FrOsF$_{6}$ (francium osmium fluoride) (R$\bar{3}$m) was studied in r2SCANh, where its theoretical energy gap equals 3.32 eV.